| Crystal | Space group | Theory | Zinc 3d occupation number per atom | DOS-weighted average of E − EF over occupied Zn 3d states [eV] |
|---|---|---|---|---|
| La₂PtZn₃ | Pmm2 | r2SCAN meta-GGA | 9.9 | -7.38 |